Computed values

formula	space group	system	functional	result	observed
IrBrCl2	C2/m	-	r2SCAN, of the electrons alone	birefringence 0.434; refractive index 2.221	-
Na2Fe3Cl8	R3m	-	PBE	density 2.78 g/cm³; energy above competing phases 13 meV/atom; cohesive energy 3.26 eV/atom	-
RhPtSi	Pnma, No. 62	NM calculation	r2SCAN	density 13.10 g/cm³; cohesive energy 5.99 eV/atom; states at Fermi level 0.46 per eV per atom	-
Co6IrPd	P-6m2	-	r2SCAN	net moment 1.54 μB/atom	-
cubic titanium(IV) carbide	-	-0.8% biaxial strain parallel to (110)	PBEsol	lowest optical phonon at the zone centre (negative if imaginary) 539.3 cm⁻¹; electron-phonon coupling constant λ 0.193; electrons' mean free path at 300 K 23.24 nm	-
AuCu3-type LuGa3	-	(1 1 1)-oriented surface, 7.2 Å thin film	PET-MAD-S 1.6 (machine-learned potential)	surface energy 1.13 J/m2	-
TaNbP2	Imm2	-	r2SCAN	volume 15.8 Å³/atom	-
elemental selenium (Se)	P3121, No. 152	+2% uniaxial deformation along [11-20], cell otherwise fixed	PBE+D3(BJ)	hole mass (harmonic mean over directions) 0.233 m_e; energy relative to the unstrained cell 0.868 meV/atom; uniaxial stress, positive in tension 0.637 GPa	unstrained Se (trigonal, P3121): hole mass = 1.4 m_e (density-of-states)
Ta2CuSnAs4	I-42m	-	r2SCAN	energy of formation 0.14 eV/atom	-
CuNbI6	Amm2, No. 38	-	HSE06	calculated least direct gap 0.56 eV	-
ordered In0.25Al0.75P	R3m, No. 160	in the unit cell of InAl3As4	rSCAN	mean electron mass 0.35 m_e	-
InGaAlP3	P3m1	+2.4% uniaxial strain along [0001], other dimensions held	PBEsol	mean electron mass 0.11 m_e	-